Calculated properties

compound, symmetry, system, functional, mean transverse strain [%]
Rh-Co compound RhCo3, P-6m2, -1% uniaxial strain parallel to [0001], DFT (PBEsol), 0.236
InGaAl2O6, R-3, -1% uniaxial strain along [0001], DFT (r2SCAN), 0.152
ZnHfN2 (zinc hafnium nitride), P3m1, +4.5% uniaxial strain parallel to [0001], DFT (r2SCAN), -0.719
MoPdNi2Ge2 (molybdenum palladium nickel germanide), P4mm, -0.5% uniaxial strain parallel to [001], DFT (r2SCAN), 0.206
Te, P3121, +1.2% uniaxial strain along [0001], hybrid DFT (HSE06), -0.955
MgHgSn2P4, I-4, +0.8% uniaxial strain along [001], hybrid DFT (HSE06), -0.283
Ba2AgAu4Sb3 (barium silver gold antimonide), P-4m2, +1.5% uniaxial strain parallel to [110], DFT (r2SCAN), -0.566